Simulation summary

Al1 Ga7 Te8 (P3m1) by r2SCAN+D3(BJ) -> conventional cell volume (16 atoms) 488.4 Å³, volume per atom 30.52 Å³
As1 Au2 S4 Sb1 (P1) by r²SCAN -> conventional cell volume (Z = 1) 211.0 Å³
MgBi2O6 (Cmmm) by MACE-MPA-0 (machine-learned potential) -> conventional cell volume 489.2 Å³, number of formula units Z 4
Fe1 Na1 O9 P3 (P6̄c2) by PBE+U -> conventional cell volume (28 atoms) 368.8 Å³, volume per atom 13.17 Å³
C2 Ge3 Pb2 Si3 (R3m) by PET-MAD-S 1.6 (machine-learned potential) -> conventional cell volume (hexagonal axes, 30 atoms) 596.1 Å³
Ge1 Ir2 Ni2 Si1 (P6̄m2) by GGA-PBE -> conventional cell volume 76.82 Å³, number of formula units Z 1
cubic perovskite KPaO₃ by r2SCAN+rVV10 -> conventional cell volume (5 atoms) 82.05 Å³, volume per atom 16.41 Å³
Ag2 O6 W1 Zr1 (R3) by GGA-PBEsol -> conventional cell volume (hexagonal axes, 30 atoms) 400.9 Å³
Ru1 Ta1 (Cmmm) by r²SCAN -> conventional cell volume 125.8 Å³, number of atoms in the cell 8
Hg3S2Se (Imm2) by revPBE+D3 -> conventional cell volume (12 atoms) 325.1 Å³
Al4 Ge2 Pt1 Sc2 (I4/mmm) by GGA-PBEsol -> conventional cell volume 319.2 Å³, number of formula units Z 2
Co1 P1 Sb1 (P2₁/c) by r²SCAN -> conventional cell volume 194.8 Å³, number of atoms in the cell 12
Cu3 Pt1 (I4/mmm) by GGA-PBEsol -> conventional cell volume (Z = 2) 98.80 Å³
tau-boride Hf₂Ni₂₁B₆ by GGA-PBE -> conventional cell volume 1177 Å³, number of formula units Z 4
Ag1 Hf1 S2 Sc1 Se2 (P4₁22) by HSE -> conventional cell volume 659.1 Å³, number of formula units Z 4, volume per atom 23.54 Å³
MgZnO2 (P3m1) by GGA-PBE -> conventional cell volume 48.99 Å³, number of formula units Z 1
B1 In2 Sb3 (P3̄m1) by MACE-MPA-0 (machine-learned potential) -> conventional cell volume 151.6 Å³, number of atoms in the cell 6
Cs3KS2 (P-4m2) by BEEF-vdW -> conventional cell volume 270.0 Å³, number of formula units Z 1
Ag2 As1 In1 S4 (C2) by r²SCAN -> conventional cell volume 392.7 Å³, number of formula units Z 2, volume per atom 24.54 Å³
Ge1 Si4 Sn3 (Cmm2) by revTPSS -> conventional cell volume 408.8 Å³, number of formula units Z 2
CaCu5-type SrCu₅ by PET-OMat-S (machine-learned potential) -> conventional cell volume 96.47 Å³, number of formula units Z 1
Mn5Si3O12 (Ia-3d) by r2SCAN+D3 (remark: D3 may have made this false) -> conventional cell volume (160 atoms) 1630 Å³
Magnéli phase V₄O₇ by r2SCAN+U+rVV10 -> conventional cell volume 221.8 Å³, number of formula units Z 2
Li3As4O12 (C2/m) by r2SCAN+rVV10 -> conventional cell volume (Z = 2) 367.8 Å³